Simulation summary

Within RPA+ on HSE06's orbitals, In_{i} migration in 3C-silicon carbide (+3 charge state) (remark: this method missed its lab check) is found to have a 3D migration barrier of 3.59 eV.